Simulation summary

| compound | space group | system | theory | remark | result |
|---|---|---|---|---|---|
| LaPd2Pt | P4/mmm | - | r²SCAN | - | magnitude of the Pd quadrupole coupling constant 190 MHz; highest NQR transition frequency for Pd 56.4 MHz |
| orthorhombic AlGa | #38 | cadmium substituting for aluminum (next to 8 Al and 2 Ga), 1 out of 15 | r²SCAN | - | DOS within ~0.4 eV of EF 0.350 states/eV per atom |
| monoclinic Mg8PtGe2 | #12 | - | r²SCAN | - | unscreened Drude plasma energy 3.42 eV; minimum unscreened ħω_p over polarizations 2.97 eV; first (lowest) plasmon energy 13.16 eV; solar absorptance of an opaque sample 39 %; daylight transmission at 10 nm thickness 14 %; width of the energy range where the principal components of Re ε differ in sign 0.00 eV |
| monoclinic Cu2SiS3 | #9 | neutral copper monovacancy, Wyckoff position 4a at (0, 0.25, 0.5), Cu-rich limit | r²SCAN | - | formation energy without structural relaxation 0.55 eV |
| amorphous 40.8In2O3-32.4GeO2-26.8MgO (mol%) | - | - | r2SCAN+rVV10 | a learned potential made the glass | electronic dielectric constant 3.90; static permittivity εs 14.2 |
| scacchite (MnCl2) | R-3m | - | HSE | - | computed min. direct gap 4.78 eV |
| rhombohedral KTlB2Br8 | #148 | - | r2SCAN+rVV10 | - | Br 4p electron count per atom (filled states) 5.2; occupied Br 4p band center relative to the valence band maximum -1.61 eV |
| Rb3AmV2O8 | P-3m1 | - | r²SCAN | - | density-of-states mass of conduction electrons 8.4 m0; Nc at 300 K 6.1e+20 cm⁻³; energy difference from the first conduction band to the next with the same spin 1.02 eV; ΔE from CBM to opposite-spin CBM 1.22 eV; hole effective mass mh* 6.7 m0; mh* (DOS) 13 m0 |